Calculated properties

| compound | symmetry | system | method | vacuum work function [eV] |
|---|---|---|---|---|
| cubic ScIr3B (210) surface | No. 221 | - | r2SCAN+rVV10 | 4.55 |
| cubic YRu2Zn20 (100) surface | No. 227 | 4 Zn termination above Zn | r²SCAN | 4.26 |